monoclinic cesium copper uranium selenide Cs2Cu2USe4 (C2/m)
functional: r2SCAN+rVV10
shortest Cu–Se bond length: 2.44 angstrom
shortest U–Se bond length: 2.82 angstrom
shortest Cs–Se bond length: 3.53 angstrom

tetragonal ordered Na0.5Li0.5CuCl2 (I-42m)
functional: DFT (r2SCAN)
shortest Cu–Cl bond length: 2.34 angstrom
shortest Li–Cl bond length: 2.35 angstrom
shortest Na–Cl bond length: 2.63 angstrom

hexagonal thallium molybdenum telluride TlMo3Te3 (P6_3/m), electron transport
functional: r2SCAN + spin-orbit coupling
remark: The undoped crystal's own electrons and holes change the coefficient by 10 μV/K or more up to 10²⁰ per cm³ at 300 K, up to 10²¹ at 600 K and up to 10²¹ at 900 K, and the second set's often at heavier doping and lower temperature too. Those values, of which some even have their sign reversed, hang on the overlap, and on giving electrons and holes the same relaxation time. r2SCAN can close a real gap. HSE06 gives these bands no gap
thermopower S with 1e+18 carriers/cm³ at 300 K: 26 μV/K
thermopower S with 1e+19 carriers/cm³ at 300 K: 24 μV/K
thermopower S with 1e+20 carriers/cm³ at 300 K: -15 μV/K
thermopower S with 1e+21 carriers/cm³ at 300 K: -6 μV/K

tetragonal yttrium zinc telluride Y5ZnTe4 (I4/m)
functional: r2SCAN+rVV10
calculated fundamental gap including spin–orbit effects: 0.00 eV

HfZrFeRh (F-43m)
functional: r2SCAN + spin-orbit coupling
Hf orbital moment for magnetization along the a axis: -0.016 μB
Zr orbital moment for magnetization along the a axis: -0.015 μB
Fe orbital moment for magnetization along the a axis: 0.022 μB
Rh orbital moment for magnetization along the a axis: 0.025 μB

GeO glass (atomic ratio Ge:O = 33.3:66.7), Bi atom occupying a Ge site (BiGe), mean over sites
functional: hybrid DFT (HSE06)
remark: this method missed its lab check; a learned potential made the glass
vertical trap level above the valence band edge for q = -1 → 0: 1.48 eV
vertical transition level (-1 → 0), depth below the conduction band minimum: 3.75 eV

monoclinic CH3Cl3Te (P2_1/c)
functional: hybrid DFT (HSE06)
calculated smallest direct gap: 4.06 eV
calculated fundamental gap including spin–orbit effects: 3.88 eV
calculated minimum direct band gap with spin-orbit coupling: 3.97 eV

tetragonal Co-In-Al compound Co3InAl2 (P4/mmm)
functional: HSEsol
elastic stiffness coefficient c33: 307.1 GPa
elastic stiffness coefficient c44: 134.7 GPa
Hill-averaged Poisson ratio: 0.238
longitudinal sound velocity vl (polycrystalline): 6.712 km/s
isotropic aggregate VS: 3.934 km/s
θD from the mean sound velocity: 567.6 K

NbPdS2 (P63/mmc)
functional: DFT (r2SCAN)
ε2^inter(0.5 eV): 30
ε2^inter(0.75 eV): 17
ε2^inter(1 eV): 8.6
ε2^inter(1.25 eV): 9.1
ε2^inter(1.5 eV): 13
ε2^inter(2 eV): 8.6

HfYZrOx glass (Hf:Y:Zr = 53:33:14)
functional: r2SCAN+rVV10
remark: a learned potential made the glass
density: 7.474 g/cm³
Young's modulus of elasticity: 132.615 GPa
average cation coordination number: 6.426
mean bond distance: 2.182 angstrom
per-atom formation energy: -3.775 eV per atom

monoclinic rubidium calcium cerium sulfide Rb2CaCe2S6 (C2/m)
functional: r2SCAN+rVV10
mh* along b: 1.7 m_0
effective mass of holes at 2° to the a-axis: 2.1 m_0
effective hole mass along a direction tilted 2° from the normal to the a–b plane: 6.2 m_0

rhombohedral nickel chromium titanium oxide NiCr2TiO6 (R3), at 600 K
functional: r2SCAN+U
frequency at 50% cumulative lattice thermal conductivity for 100 nm grains: 120 1/cm
frequency at 90% cumulative lattice thermal conductivity for 100 nm grains: 257 1/cm

tetragonal technetium mononitride (P4/mbm)
functional: DFT (r2SCAN)
formation energy per atom: -0.11 eV per atom

Ag3GaAl (Cmcm)
functional: DFT (r2SCAN)
volume per atom: 16.8 Å^3/atom

trigonal ordered Ta1.5Nb0.5GaC (P3m1)
functional: DFT (r2SCAN)
ε2^inter(0.5 eV): 28
ε2^inter(0.75 eV): 25
ε2^inter(1 eV): 23
ε2^inter(1.25 eV): 22
ε2^inter(1.5 eV): 22
ε2^inter(2 eV): 16

monoclinic Rh-Pt compound Rh7Pt5 (C2/m)
functional: DFT (r2SCAN)
unscreened Drude plasma frequency ħω_p: 7.59 eV
smallest principal Drude plasma energy ħω_p: 7.32 eV
−ε′/ε″ (633 nm): 1.2
solar absorptivity of the opaque material: 17 %
daylight transmission at 10 nm thickness: 12 %
hyperbolic bandwidth: 0.00 eV